Calculated properties

r2SCAN gives O7 Rb2 Sb2 Sr1 (I4/mmm) a volume of the conventional unit cell of 357.4 Å³ and a number of atoms in the cell of 24.
PBEsol+D3 gives Au1 Cs3 I2 (I4/mmm) a volume of the conventional unit cell of 584.0 Å³ and a number of atoms in the cell of 12.
r2SCAN+rVV10 gives NbW2Mo2As4 (P4/m) a volume of the conventional unit cell of 307.6 Å³ and a number of atoms in the cell of 18.
PBEsol predicts that Mg4RhHg2Ag (R-3m) has a volume of the conventional unit cell (hexagonal axes, Z = 3) of 426.2 Å³ and a volume per atom of 17.76 Å³.
r2SCAN gives Hf2 O6 Rb1 Sc1 (Amm2) a volume of the conventional unit cell (20 atoms) of 276.1 Å³.
r2SCAN gives Fe1 Ni7 Pd4 (P2/m) a volume of the conventional unit cell (12 atoms) of 147.4 Å³.
rVV10 predicts that MnS2O6F2 (P-3) has a volume of the conventional unit cell (11 atoms) of 154.6 Å³.
PBEsol gives Ge1 O12 Si4 Sn1 (C2) a volume of the conventional unit cell (36 atoms) of 489.4 Å³ and a volume per atom of 13.59 Å³.
r2SCAN+rVV10 gives ThHfZr2N4 (R3m) a volume of the conventional unit cell (hexagonal axes) of 311.0 Å³ and a number of formula units Z of 3.
r2SCAN gives Ag2 O4 Zn3 (Pmmm) a volume of the conventional unit cell of 938.2 Å³ and a number of formula units Z of 8.
PET-OMAD-S (machine-learned potential) predicts that As1 Ba1 P1 Sb1 (Cm) has a volume of the conventional unit cell (16 atoms) of 457.9 Å³.
HSE06 predicts that Ge4 Pd1 Pt3 Ti4 (P-43m) has a volume of the conventional unit cell (12 atoms) of 207.7 Å³.